{"compound": "tetragonal aluminium monoxycarbide", "space_group": "I4̄2d, #122", "method": "r2SCAN meta-GGA", "unit cell volume (16 atoms) [Å³]": 178.7}
{"compound": "germanium", "method": "DFT (PBEsol)", "unit cell volume [Å³]": 182.9, "number of atoms in the cell": 8}
{"compound": "tetragonal Ti₅AlPb₂", "space_group": "I4/mcm, #140", "method": "DFT (PBEsol)", "cell volume (32 atoms) [Å³]": 579.0}
{"compound": "trigonal Ga₈Te₂Se₃S₃", "space_group": "P3m1, #156", "method": "PBE+D3(BJ)", "volume of the conventional unit cell [Å³]": 397.8, "number of formula units Z": 1, "volume per atom [Å³]": 24.86}
{"compound": "orthorhombic BiInO₄", "space_group": "Cmmm, #65", "method": "r2SCAN meta-GGA", "unit cell volume (Z = 2) [Å³]": 160.3}
{"compound": "orthorhombic Ta₄TiAl₃", "space_group": "Fmmm, #69", "method": "optPBE-vdW", "cell volume V (32 atoms) [Å³]": 550.1}
{"compound": "Nd2CuO4", "space_group": "I4/mmm", "method": "CHGNet 0.3.0 (machine-learned potential)", "unit cell volume [Å³]": 183.6, "number of atoms in the cell": 14, "volume per atom [Å³]": 13.11}
{"compound": "triclinic In₂₄Al₇SbN₃₂", "space_group": "P1, #1", "method": "HSEsol", "cell volume V (64 atoms) [Å³]": 894.1, "volume per atom [Å³]": 13.97}
{"compound": "monoclinic Rb₂BaCaBr₆", "space_group": "P2₁/c, #14", "method": "r2SCAN+rVV10", "conventional cell volume [Å³]": 752.6, "number of atoms in the cell": 20, "volume per atom [Å³]": 37.63}
{"compound": "rhombohedral Ba₂SrCa₃As₆", "space_group": "R32, #155", "method": "BEEF-vdW", "cell volume (hexagonal axes) [Å³]": 1134, "number of atoms in the cell": 36}
{"compound": "orthorhombic Mg₂TiSiN₄", "space_group": "Pmn2₁, #31", "method": "HSE06 hybrid DFT", "conventional cell volume [Å³]": 182.4, "number of formula units Z": 2, "volume per atom [Å³]": 11.40}
{"compound": "orthorhombic CoPTe", "space_group": "Pbca, #61", "method": "SevenNet-0 (machine-learned potential)", "cell volume V [Å³]": 400.8, "number of atoms in the cell": 24}
{"compound": "cubic Cr₄CN₃", "space_group": "Pm3̄m, #221", "method": "DFT (PBEsol)", "remark": "not the ground state", "cell volume [Å³]": 66.00, "number of atoms in the cell": 8}
{"compound": "monoclinic neodymium magnesium titanate", "space_group": "P2₁/c, #14", "method": "r2SCAN meta-GGA", "unit cell volume (20 atoms) [Å³]": 238.6}
{"compound": "AgIn5Ga4", "space_group": "P4/mmm", "method": "r2SCAN meta-GGA", "unit cell volume [Å³]": 218.1, "number of atoms in the cell": 10, "volume per atom [Å³]": 21.81}
{"compound": "tetragonal EuZn₃Sn₈", "space_group": "I4₁/amd, #141", "method": "PBE+U", "unit-cell volume [Å³]": 1296, "number of formula units Z": 4}